First-principles data

La3Se4 (I-43d) by r2SCAN, harmonic → minimum optical phonon frequency at q = 0 (r2SCAN, imaginary given as negative) 53 cm^-1, r2SCAN wavenumber of the highest optical mode at Γ excluding the non-analytical term 166 cm^-1, softest cell-doubling zone-boundary phonon in r2SCAN (imaginary frequencies given as negative) 44 cm^-1, softest unstable phonon frequency calculated with the r2SCAN functional (negative, or 0 if there is none) 0 cm^-1, highest frequency in the r²SCAN phonon dispersion 166 cm^-1, mean phonon wavenumber at the r²SCAN level 110 cm^-1
hexagonal Pd2Si(10-10) on a L21 Co2MnSn(111) substrate by r2SCAN+rVV10 → W_sep 4.04 J m⁻², shortest interatomic distance across the interface 2.29 Å, contact potential Vc 0.52 eV
FeNiPt (Amm2) by r2SCAN → mean atoms-in-molecules (AIM) charge on Fe 0.73 e, mean atoms-in-molecules (AIM) charge on Ni 0.10 e, mean atoms-in-molecules (AIM) charge on Pt -0.83 e
Ca3Au4Al2 (C2/m) by r2SCAN → elastic tensor component C44 24.5 GPa, elastic tensor component C55 27.8 GPa, elastic tensor component C66 28.8 GPa, elastic tensor component C15 -6.2 GPa, elastic tensor component C25 -9.2 GPa, elastic tensor component C35 -12.9 GPa
Nb3Mo2Ru (P4/mmm) by TPSS → formation energy -0.16 eV/atom
LaCo3Ga2 (P6/mmm) by r2SCAN → maximum local magnetic moment 1.81 μB, μ_0M_s 0.00 T, Fermi-level spin polarization magnitude 0.00 %, FM stabilisation energy against the most favourable competing order -13 meV per magnetic atom
Ag2Bi2SeTe3 (C2/m) by HSE06 (remark: doubtful) → orientationally averaged effective hole mass (harmonic average) 0.219 m0
ordered Hg0.5Cd0.5Te (Cm) by r2SCAN+rVV10 → hull distance 5 meV/atom, E_coh 2.10 eV/atom, density 6.80 g/cc, ΔHf (incl. SOC) -0.339 eV/atom
NiSnSbO6 (C2/c) by r2SCAN+U shifted to the HSE06 gap → long-wavelength refractive index 2.49, ε∞ 6.18, n(589 nm) 2.70, long-wavelength Δn 1.087, birefringence (λ = 589 nm) 2.349, optical absorption edge at 1 μm⁻¹ (direct transitions only) 1.69 eV
Cs3BP2 (C2/c) by r2SCAN+rVV10 → vibrational free energy at 50 K 33 meV/atom, vibrational free energy at 100 K 25 meV/atom, vibrational free energy at 200 K -6 meV/atom, vibrational free energy at 298 K -46 meV/atom, vibrational free energy at 600 K -212 meV/atom, vibrational free energy at 1000 K -489 meV/atom
HfInN2 (P4/mmm), superlattice period 1 + 1 by AM05 → density of states within about 0.4 eV of the Fermi energy 0.275 states/eV per atom
MgGaAlTe3Se (P1) by r2SCAN + SOC → intrinsic Seebeck coefficient along the direction of highest electrical conductivity at 900 K -230 μV K⁻¹, Seebeck coefficient S of the undoped material at 900 K along the axis of second-highest conductivity -421 μV K⁻¹, intrinsic Seebeck coefficient along the least conductive principal axis at 900 K -814 μV K⁻¹
Ba2GaGeN (P21/m), at 600 K by r2SCAN+rVV10 → third- to second-order force ratio F3/F2 in percent at classical thermal displacements 29, percent 4-phonon contribution to τ⁻¹ of heat-carrying phonons 13, percentage contribution of tunneling to thermal conductivity 10
Cs2PbZn2Te4 (C2/m) by r2SCAN+rVV10 → nearest-neighbour Zn–Te distance 2.59 Å, nearest-neighbour Pb–Te distance 3.23 Å, nearest-neighbour Cs–Te distance 3.80 Å
SrRhGa4 (Pmma) by r2SCAN → shear modulus 37.2 GPa, Young's modulus 94.3 GPa, Poisson's ratio 0.27, density 6.71 g/cc, K 65.8 GPa, universal elastic anisotropy index 0.79
K2PuHfTe4 (P2/m) by r2SCAN+rVV10 → nearest-neighbour Hf–Te distance 2.94 Å, nearest-neighbour Pu–Te distance 3.13 Å, nearest-neighbour K–Te distance 3.38 Å